r2SCAN+rVV10 gives a film of WS2(0001) on ZnO(0001)B, coincidence cell 2 a work of separation of 0.657 J/m² and a shortest distance across of 2.28 Å.

r2SCAN+rVV10 gives a film of Ag(111) on Rb2S(110), coincidence cell 3 (remark: this method failed a lab check: work of separation) a work of separation of 0.644 J/m².

r2SCAN+rVV10 gives P63/mmc Zr(0001) on Fm-3m Pt(111) a work of separation of 5.85 J/m², a shortest distance across of 2.54 Å and a contact potential of -1.46 eV.

r2SCAN+rVV10 predicts that a film of LiGa(110) on Ni3Si(111), coincidence cell 3 has a work of separation of 2.61 J/m², a shortest distance across of 2.41 Å and a contact potential of -1.08 eV.

r2SCAN+rVV10 gives Pm-3m VRh3(110) on F-43m AlSb(110) (remark: this method failed a lab check: work of separation) a work of separation of 3.51 J/m².

r2SCAN+rVV10 gives a film of Tl(10-10) on NbGa3(112) a work of separation of 1.25 J/m², a shortest distance across of 2.82 Å and a contact potential of -0.742 eV.

r2SCAN+rVV10 predicts that Fm-3m LaBi(100) on P213 RuGe(100) (remark: this method failed a lab check: work of separation) has a work of separation of 2.01 J/m².

r2SCAN+rVV10 predicts that a film of TaNi2(001) on CuSe2(101) has a work of separation of 3.12 J/m², a shortest distance across of 2.27 Å and a contact potential of 0.02 eV.

r2SCAN+rVV10 predicts that Fm-3m TaC(100) on R-3m Bi4Te3(01-15) (remark: this method failed a lab check: work of separation) has a work of separation of 0.87 J/m².

r2SCAN+rVV10 predicts that a film of NiSi2(111) on SrZnO2(001) (remark: this method failed a lab check: work of separation) has a work of separation of 1.78 J/m².

r2SCAN+rVV10 gives Fm-3m Rb2S(110) on P63/m Sr3GaN3(10-11) a work of separation of 0.72 J/m², a shortest distance across of 2.77 Å and an interface dipole of 0.11 eV.

r2SCAN+rVV10 gives a film of SiSe2(110) on tetragonal BaTiO3(100) a work of separation of 0.297 J/m², a shortest distance across of 2.83 Å and an interface dipole of -0.359 eV.

r2SCAN+rVV10 predicts that a film of MgS(100) on In2S3(001) has a work of separation of 1.00 J/m², a shortest distance across of 2.55 Å and an interface dipole of -0.588 eV.

r2SCAN+rVV10 predicts that a film of Pd(110) on Dy2O3(110) (remark: this method failed a lab check: work of separation) has a work of separation of 1.86 J/m².

r2SCAN+rVV10 predicts that a film of PtAl(111) on Cu(111), coincidence cell 2 has a work of separation of 3.29 J/m², a shortest distance across of 2.38 Å and a contact potential of -0.186 eV.

r2SCAN+rVV10 predicts that a film of Ba3W2O9(01-12) on cubic HfO2(110) has a work of separation of 0.905 J/m², a shortest distance across of 2.13 Å and an interface dipole of -0.439 eV.